First-principles data

With PBE, we obtain for Zn2SnGeN4 (Pc) a unit-cell volume of 205.3 Å³, a number of formula units Z of 2 and a volume per atom of 12.83 Å³.
With rev-vdW-DF2, we obtain for 1T-TaSe2 (P-3m1) a unit-cell volume (3 atoms) of 65.53 Å³ and a volume per atom of 21.84 Å³.
With PBE0, we obtain for SrGe(BO3)2 (P2_1/c) a unit-cell volume (40 atoms) of 432.8 Å³.
With r2SCAN+U+rVV10, we obtain for CrOBr2 (Immm) a unit-cell volume (8 atoms) of 162.0 Å³.
With r2SCAN, we obtain for Sr2ScSbO6 (C2/m) a unit-cell volume of 260.7 Å³, a number of atoms in the cell of 20 and a volume per atom of 13.03 Å³.
With LDA, we obtain for Li2CdZnSb2 (R3m) a unit-cell volume (hexagonal axes) of 395.7 Å³, a number of formula units Z of 3 and a volume per atom of 21.98 Å³.
Calculations on CaMgS2 (R-3m) with LDA yield a unit-cell volume (hexagonal axes) of 230.0 Å³ and a number of atoms in the cell of 12.
Calculations on Au3Ag4 (Immm) with PBEsol yield a unit-cell volume of 234.3 Å³ and a number of atoms in the cell of 14.
With rSCAN, we obtain for Ba2WAlO6 (Fm-3m) a unit-cell volume (Z = 4) of 495.5 Å³.
Calculations on TaNi2Si2 (I4/mmm) with BLYP yield a unit-cell volume of 136.2 Å³ and a number of formula units Z of 2.
Calculations on Ta6V2CrCo3 (Immm) with r2SCAN (remark: doubtful) yield a unit-cell volume (Z = 2) of 354.9 Å³.
With PBE, we obtain for LaAu2In (Cmcm) a unit-cell volume (Z = 4) of 387.2 Å³.
With r2SCAN, we obtain for yttrium palladium bismuthide (YPdBi) (P6_3mc) a unit-cell volume (6 atoms) of 143.8 Å³ and a volume per atom of 23.96 Å³.
Calculations on GeSi2O6 (C2) with MACE-MPA-0+D3(BJ) (machine-learned potential) yield a unit-cell volume (Z = 2) of 233.8 Å³.
Calculations on Zn15PdSn8O32 (Cmm2) with r2SCANh yield a unit-cell volume of 1301 Å³ and a number of formula units Z of 2.
With PET-OMAD-S (machine-learned potential), we obtain for ZrW5N6 (P-31m) a unit-cell volume of 123.2 Å³ and a number of atoms in the cell of 12.